Calculated properties

Formula; Symmetry; System; Theory; Remark; Result
Bi1 Mg2 O6 P1; Pnma; -; r²SCAN; -; "position of the strongest Raman peak 146 cm-1; area % of the strongest Raman peak 23; absolute Raman scattering efficiency of the strongest line 100 ×10⁻⁹ per cm per sr; sum of the scattering efficiencies of all Raman lines 430 ×10⁻⁹ per cm per sr; ⟨ε_∞⟩ 3.31"
ilmenite-type NaBiO₃; -; at 300 K; r²SCAN; -; "median heat-carrier speed in the most thermally conductive direction 1.9 km s⁻¹; median lifetime of phonons carrying heat along the best-conducting direction 12 ps"
Li4 Pu3 S8 Y1; R-3m; -; r²SCAN; -; "size of the spin moment per plutonium atom with spin-orbit interaction included 4.54 μ_B; total spin magnetic moment with spin-orbit coupling 14.55 μB per formula unit"
Nd1 S6 Y3; P2₁/m; -; r²SCAN; -; "average net Bader charge per Nd atom 1.98 e; average net Bader charge per Y atom 2.04 e; average net Bader charge per S atom -1.35 e"
Fe1 Nb5; P4/mmm; -0.8% biaxial strain in the (001) plane; r²SCAN; -; cell volume per atom 16.8 A^3/atom
As4 Ca3 Ge2; P2₁/c; (10-1) surface, terminated by Ge over Ge and CaAs₂, from the bulk band edges; HSE; -; surface ionization potential 4.38 eV
Ag2 Al7 La2 Sr1; R-3m; -; r²SCAN; -; "real part ε_1 of the complex permittivity for 633 nm light -4.1; ε_2 at 633 nm 28"
S11 Ta2 Tl4; P-1; -; PBE+D3; D3 may have made this false; formation energy from the elements -0.58 eV per atom
Be3 O4 Sr1; P-62c; electron transport; HSE06 with spin–orbit coupling; -; "S at carrier concentration 1e+18 cm⁻³ and T = 600 K -492 μV/K; S at carrier concentration 1e+19 cm⁻³ and T = 600 K -297 μV/K; S at carrier concentration 1e+20 cm⁻³ and T = 600 K -124 μV/K"
Ge2 Os1; C2/m; -; GGA-PBEsol; -; formation energy from the elements -0.13 eV per atom
β-Ca₂SiO₄; -; aluminum substitutional on silicon (Al(Si)), in the growth that favours it most; r2SCAN with HSE06 band edges; -; "E_f(q = +1, E_F = E_VBM) 1.53 eV; E_f(q = 0, E_F = E_VBM) 1.45 eV; E_f(q = -1, E_F = E_VBM) 2.90 eV"
As4 Ge1 Na8; Fd-3m; antimony substitutional on germanium (Sb(Ge)), in the growth that favours it most; r2SCAN with HSE06 band edges; further charges may be stable; "E_f(q = +1, E_F = E_VBM) -0.15 eV; E_f(q = -1, E_F = E_VBM) 2.04 eV"